Calculated properties

Compound  Symmetry  Functional  Result
magnetite (Fe₃O₄)  -  vdW-DF-cx  conventional cell volume (Z = 8) 570.6 Å³; volume per atom 10.19 Å³
NaRhS₂  P3̄m1  vdW-DF-cx  conventional cell volume (Z = 1) 71.55 Å³